Simulation summary

Calculations on N2 Sc1 Y1 [Pmmn] (ε_biax = +1.5% in the (001) plane) with DFT (r2SCAN) yield a distance from Sc to its farthest first-shell neighbor of 2.404 Å and a relative change in the (001) interplanar spacing of -0.672 %.